Formula & Functional & C$_{V}$,m at 50 K [J/(mol K)] & C$_{V}$,m at 100 K [J/(mol K)] & C$_{V}$,m at 200 K [J/(mol K)] & C$_{V}$,m at 298 K [J/(mol K)] & C$_{V}$,m at 600 K [J/(mol K)] & C$_{V}$,m at 1000 K [J/(mol K)] \\
\hline
ABW-type LiZnPO$_{4}$·H$_{2}$O & r²SCAN & 28 & 65 & 119 & 153 & 201 & 221 \\